Calculated properties

At the r²SCAN+U+rVV10 level, MgCrCl$_{4}$ (C2/c, No. 15) shows a net magnetic moment μ of 0.00 Bohr magnetons per atom.